Simulation summary

Q: What does PBEsol give for PbTi2SnO6 in Fm-3m?
A: The volume of the conventional unit cell (Z = 4) is 478.8 Å³.

Task: estimate the PBEsol result for Ba3Lu4O9 in R32.
Answer: volume of the conventional unit cell (hexagonal axes) 761.7 Å³ and number of atoms in the cell 48

Task: estimate the r2SCAN+D3(BJ) result for wurtzite lithium bromide in P63mc.
Answer: volume of the conventional unit cell 97.28 Å³ and number of atoms in the cell 4

Task: estimate the PET-OMAD-S (machine-learned potential) result for Mg2Be3S2Se3 in R3m.
Answer: volume of the conventional unit cell (hexagonal axes) 571.6 Å³, number of formula units Z 3 and volume per atom 19.05 Å³